At the DFT (LDA) level, wurtzite AlAs [P63mc] shows a static dielectric constant κ of 11.4. Experiment gives AlAs (zincblende, F-43m) a static permittivity of 10.06. At the DFT-HSE06 level, beta-BaB₄O₇ shows a calculated E_g of 8.44 eV. At the r²SCAN+U level, Ac₂CoMnO₆ [Fm3̄m] shows a max. atomic moment of 2.78 Bohr magnetons, a saturation magnetization of 0.57 T and a FM stabilisation energy against the most favourable competing order of 25 meV per magnetic atom. At the DFT-PBE level, NaMnSe2 [I-42d] shows a volume of 24.5 Å³/atom.